Simulation summary

crystal & symmetry & functional & remark & result \\
\hline
USn & P4/mmm & PBEsol & another spin order may be lower & net moment 2.18 μB/formula unit \\
KH$_{4}$F$_{5}$ & P4/nbm & r2SCAN+rVV10 & - & total magnetic moment 0.00 μB per formula unit \\